{"compound": "triclinic CuTiP2O8", "space_group": "P1, triclinic", "method": "r2SCAN", "unit cell volume (36 atoms) [Å³]": 432.7}
{"compound": "B2 CoFe", "method": "SevenNet-0 (machine-learned potential)", "unit cell volume [Å³]": 23.05, "number of formula units Z": 1}
{"compound": "CsCuBr3", "space_group": "C2221", "method": "r2SCAN+rVV10", "conventional cell volume [Å³]": 1193, "number of atoms in the cell": 40}
{"compound": "zinc-blende BP", "method": "r2SCAN", "unit cell volume [Å³]": 93.08, "number of formula units Z": 4}
{"compound": "CdGeN2", "space_group": "P3m1", "method": "PBEsol", "volume of the unit cell [Å³]": 53.58, "number of atoms in the cell": 4, "volume per atom [Å³]": 13.39}
{"compound": "cubic Sn3Rh4Nb4Sb", "space_group": "P-43m, cubic", "method": "PBEsol", "cell volume [Å³]": 230.4, "number of formula units Z": 1}
{"compound": "monoclinic ReHfSr2O6", "space_group": "P2_1/c, monoclinic", "method": "r2SCAN", "conventional cell volume [Å³]": 262.6, "number of formula units Z": 2, "volume per atom [Å³]": 13.13}
{"compound": "orthorhombic Co2InAsP", "space_group": "Fmm2, orthorhombic", "method": "HSE06", "unit cell volume (20 atoms) [Å³]": 285.6}
{"compound": "GeH2F2", "space_group": "Fmm2", "method": "rev-vdW-DF2", "conventional cell volume (20 atoms) [Å³]": 265.0}
{"compound": "orthorhombic Cd3SSe2", "space_group": "Imm2, orthorhombic", "method": "Stillinger-Weber (force field)", "unit cell volume (Z = 2) [Å³]": 320.4, "volume per atom [Å³]": 26.70}
{"compound": "orthorhombic Sn2GaInSr3", "space_group": "Imm2, orthorhombic", "method": "PBEsol", "unit-cell volume (14 atoms) [Å³]": 440.6}
{"compound": "Ba2Pt3", "space_group": "P-3m1", "method": "PBEsol", "conventional cell volume [Å³]": 165.7, "number of atoms in the cell": 5}
{"compound": "cubic AlCu2Ir", "space_group": "F-43m, cubic", "method": "vdW-DF3-opt1", "unit cell volume [Å³]": 203.7, "number of formula units Z": 4}
{"compound": "cubic MnCo", "space_group": "Pm-3m, cubic", "method": "RPBE", "unit-cell volume [Å³]": 23.85, "number of formula units Z": 1, "volume per atom [Å³]": 11.92}
{"compound": "monoclinic Ag2PtPd5", "space_group": "P2/m, monoclinic", "method": "OFR2", "cell volume V (Z = 1) [Å³]": 121.0}
{"compound": "rhombohedral GaIn4As4Sb", "space_group": "R3m, rhombohedral", "method": "r2SCAN", "volume of the conventional unit cell (hexagonal axes, 30 atoms) [Å³]": 857.2}
{"compound": "NiSnSb", "space_group": "Pmn21", "method": "r2SCAN+rVV10", "cell volume [Å³]": 123.0, "number of formula units Z": 2}
{"compound": "rhombohedral Hg2Cd2KAs3", "space_group": "R-3m, rhombohedral", "method": "vdW-DF-cx", "cell volume (hexagonal axes, Z = 3) [Å³]": 613.2, "volume per atom [Å³]": 25.55}
{"compound": "monoclinic Ti6O11", "space_group": "Pm, monoclinic", "method": "r2SCAN+U", "volume of the conventional unit cell [Å³]": 202.5, "number of formula units Z": 1, "volume per atom [Å³]": 11.91}
{"compound": "trigonal Pb3S", "space_group": "P3, trigonal", "method": "r2SCAN+rVV10", "unit-cell volume (72 atoms) [Å³]": 2071}
{"compound": "cubic Y4CaBaO8", "space_group": "F-43m, cubic", "method": "r2SCAN", "unit cell volume [Å³]": 937.5, "number of formula units Z": 4, "volume per atom [Å³]": 16.74}
{"compound": "rhombohedral HgTlF3", "space_group": "R3m, rhombohedral", "method": "r2SCAN", "volume of the unit cell (hexagonal axes, Z = 3) [Å³]": 277.0, "volume per atom [Å³]": 18.47}
{"compound": "CrCl2", "space_group": "Cmc21", "method": "rVV10", "remark": "not the ground state", "volume of the unit cell [Å³]": 277.1, "number of atoms in the cell": 12}
{"compound": "tetragonal VMnLiF6", "space_group": "P4_2nm, tetragonal", "method": "MACE-MPA-0 (machine-learned potential)", "cell volume [Å³]": 226.9, "number of formula units Z": 2}